HSE06 predicts that Be1 Te2 Zn1 [Pna21, No. 33] has a volume of the unit cell (Z = 4) of 407.0 Å³.
r2SCAN gives Hf2Ti2CN [Cmmm] a unit-cell volume (Z = 2) of 170.9 Å³.
r2SCAN predicts that Ag4 Cu4 Rh1 [I4/mmm, No. 139] has a volume of the conventional unit cell (18 atoms) of 258.1 Å³ and a volume per atom of 14.34 Å³.
vdW-DF-C09 predicts that boron monosulfide [Fmm2, No. 42] has a volume of the unit cell (16 atoms) of 220.5 Å³.
PBEsol predicts that As1 Ir1 La1 [I41md, No. 109] has a unit cell volume of 259.1 Å³ and a number of atoms in the cell of 12.
MACE-MPA-0 (machine-learned potential) gives Ni2CuAgSn2 [Amm2] a cell volume V of 214.7 Å³ and a number of atoms in the cell of 12.
r2SCAN predicts that Ru1 W1 [P4/mmm, No. 123] has a volume of the conventional unit cell of 29.60 Å³, a number of formula units Z of 1 and a volume per atom of 14.80 Å³.
PET-OMat-S+D3(BJ) (machine-learned potential) predicts that Al3 As3 S1 Se2 Si3 [P31m, No. 157] has a cell volume of 273.2 Å³ and a number of atoms in the cell of 12.
PBE predicts that B2 AlCo has a unit-cell volume (2 atoms) of 23.17 Å³.
PBEsol gives rock-salt LiCl [Fm-3m] a volume of the conventional unit cell of 131.2 Å³ and a number of atoms in the cell of 8.
HSE06 predicts that LiHg2GaTe4 [I-42m] has a conventional cell volume (Z = 2) of 521.7 Å³.
r2SCAN+U predicts that Ni1 O4 Pb1 Pd1 [Imma, No. 74] has a unit cell volume of 363.4 Å³ and a number of atoms in the cell of 28.
r2SCAN+D4 predicts that copper(I) bromide [P-43n, No. 218] has a cell volume (16 atoms) of 327.8 Å³.
PBE gives In3GaAs4 [P-43m] a unit-cell volume of 224.8 Å³, a number of formula units Z of 1 and a volume per atom of 28.10 Å³.
r2SCAN+rVV10 gives CsSnF3 [Pm-3m] a cell volume V (Z = 1) of 104.0 Å³.
r2SCAN predicts that Ni5 Sb5 Ta3 [C2, No. 5] has a volume of the conventional unit cell of 507.3 Å³ and a number of formula units Z of 2.
PET-OMat-S (machine-learned potential) predicts that Fe5CoSe6 [P-3m1] has a cell volume V of 197.2 Å³, a number of formula units Z of 1 and a volume per atom of 16.44 Å³.
r2SCAN gives silicon-III a volume of the conventional unit cell of 293.1 Å³, a number of atoms in the cell of 16 and a volume per atom of 18.32 Å³.
PBEsol predicts that Bi6 In5 Tl1 [P-4m2, No. 115] has a volume of the unit cell (12 atoms) of 350.0 Å³ and a volume per atom of 29.17 Å³.
r2SCAN predicts that Al2 Au1 Ni1 [R3m, No. 160] has a cell volume V (hexagonal axes, 12 atoms) of 177.1 Å³.
LDA predicts that In6 Ir1 [P4/mmm, No. 123] has a unit cell volume of 160.9 Å³ and a number of atoms in the cell of 7.
PET-OMAD-S (machine-learned potential) predicts that Ag1 Al5 Ga1 Sr1 [P4mm, No. 99] has a unit cell volume of 160.2 Å³ and a number of atoms in the cell of 8.
PET-OMat-S (machine-learned potential) gives Ir1 Ni2 Pt2 Ru3 Si8 [Cm, No. 8] a volume of the conventional unit cell of 426.7 Å³ and a number of atoms in the cell of 32.
r2SCAN+rVV10 gives RaUAs2 [R-3m] a volume of the conventional unit cell (hexagonal axes, Z = 3) of 378.0 Å³ and a volume per atom of 31.50 Å³.
r2SCAN+U predicts that F5 Mn1 V1 [C2/c, No. 15] has a unit-cell volume (28 atoms) of 371.6 Å³.
r2SCAN+U gives Ca6 O8 V1 [Fm-3m, No. 225] a unit cell volume of 829.2 Å³ and a number of atoms in the cell of 60.
r2SCAN+rVV10 predicts that Ba3Pt4Bi4 [Immm] has a volume of the unit cell (Z = 2) of 633.8 Å³ and a volume per atom of 28.81 Å³.
r2SCAN predicts that ordered Hf0.5Zr1.5TiN2 [Cm, No. 8] has a conventional cell volume of 267.6 Å³ and a number of atoms in the cell of 20.
revPBE+D3 predicts that AgAsSe2 [R-3m] has a volume of the conventional unit cell (hexagonal axes, 12 atoms) of 244.6 Å³ and a volume per atom of 20.38 Å³.
r2SCAN gives La1 Ni1 [Pnma, No. 62] a unit cell volume of 180.3 Å³, a number of atoms in the cell of 8 and a volume per atom of 22.54 Å³.
r2SCAN predicts that N4 Nb1 Ru1 W2 [P3m1, No. 156] has a unit cell volume of 82.50 Å³ and a number of atoms in the cell of 8.
LDA predicts that Au1 In1 Pt2 [P4/mmm, No. 123] has a cell volume of 64.62 Å³ and a number of formula units Z of 1.